Computed values

| crystal | space group | theory | result |
|---|---|---|---|
| Ba₂LaRu₃O₁₂ | C2/m | r2SCAN | nearest neighbours (Ru–O) 1.73 Å; nearest neighbours (La–O) 2.48 Å; nearest neighbours (Ba–O) 2.51 Å |
| DyCoC₂ | Amm2 | r2SCAN | phonon energy below which half of the resistivity at 77 K lies 16 meV |